DFT results

Compound & Space group & Theory & Remark & Heat of formation [eV/atom] \\
\hline
NbOs₂Ir & P4/mmm & DFT (r2SCAN) & - & -0.30 \\
Hf2TeSe & P-6m2 & DFT (r2SCAN) & - & -1.02 \\
Mn₂SbTe & P6̄m2 & DFT (r2SCAN) & - & -0.31 \\
Sr2AgIn2 & Amm2 & DFT (r2SCAN) & - & -0.45 \\
Cs2Al2P2S & C2/m & PET-OMat-S (machine-learned potential) & - & -0.80 \\
TbCuAl & P6̄2m & DFT (r2SCAN) & - & -0.49 \\
Ba₃LaH₈ & Pm3̄m & PBE0 & - & -0.58 \\
Fe₂Mo₃O₈ & Cmc2₁ & r2SCAN+U & - & -1.78 \\
Ga3SiCN3 & Pm & DFT (PBEsol) & - & -0.54 \\
Pt₃AuAs₈ & R3̄ & DFT (r2SCAN) & - & -0.42 \\
Ba₅PtAg & P2₁/m & DFT (r2SCAN) & - & -0.36 \\
BaGdAgS₃ & Cmcm & r2SCAN+rVV10 & - & -1.91 \\
HfNb3Sn2C2 & P3m1 & DFT (r2SCAN) & - & -0.57 \\
Li₃Ca₂IrO₆ & C2/m & DFT (r2SCAN) & - & -2.13 \\
Ca₁₂PtZn₆ & Im3̄ & DFT (r2SCAN) & - & -0.19 \\
Mn₃P₄ & Immm & DFT (PBEsol) & - & -0.03 \\
Na₂Ba₆Nb₂O₉(PO₄)₂ & P3̄m1 & DFT (r2SCAN) & - & -3.05 \\
CaFeNiSi₂ & F222 & vdW-DF2 & doubtful: it includes the strain energy of another functional's geometry & -0.40 \\
HfFeCu₂ & Fm3̄m & DFT (r2SCAN) & - & 0.05 \\
Na₂BeTe₂ & Ibam & r2SCAN+rVV10 & - & -0.83 \\
1T-NbTe2 & P-3m1 & vdW-DF-cx & - & -0.43 \\
WReSi4 & Cmmm & DFT (r2SCAN) & - & -0.26 \\
ZnSiN2 & R-3m & DFT (r2SCAN) & - & -0.48 \\
La₅InSe₄ & I4/m & r2SCAN+rVV10 & - & -1.93 \\